r²SCAN with HSE06 band edges run on W3Ti on amorphous HfSiO4 (remark: a learned potential made the glass; doubtful) finished: EF − Ev at the interface = 4.64 eV
r²SCAN with HSE06 band edges run on ZrO2–crystalline W3Os interface (remark: a learned potential made the glass; doubtful) finished: EF − Ev at the interface = 3.67 eV
r²SCAN with hybrid band edges run on film of Al0.9Ti0.1O1.55 on GaN (remark: a learned potential made the glass) finished: hole barrier from the semiconductor into the insulator = 1.332 eV
r²SCAN with HSE06 band edges run on Al2O3–crystalline Ta3Os interface, with 7 O/nm² at the interface (remark: a learned potential made the glass; doubtful) finished: EF − Ev at the interface = 3.703 eV
r²SCAN with hybrid band edges run on film of TiO1.22N0.52 on GaN (remark: a learned potential made the glass) finished: hole barrier from the semiconductor into the insulator = -0.108 eV
r²SCAN with HSE06 band edges run on SiO2–Mg3Nb interface (remark: a learned potential made the glass; doubtful) finished: EF − Ev at the interface = 5.837 eV
r²SCAN with HSE06 band edges run on HfSiO4–crystalline AgTi interface, with 2 O/nm² at the interface (remark: a learned potential made the glass; doubtful) finished: EF − Ev at the interface = 4.779 eV
r²SCAN with HSE06 band edges run on HfO2–crystalline Ti3Al interface, with 2 O/nm² at the interface (remark: a learned potential made the glass; doubtful) finished: EF − Ev at the interface = 4.207 eV